Computed values

r²SCAN predicts that Al3ZnMg (P2_1/m) has a width of the energy range where the principal components of Re ε differ in sign of 0.00 eV and a mean ε2 over 800–2500 nm (interband only, no Drude term) of 93.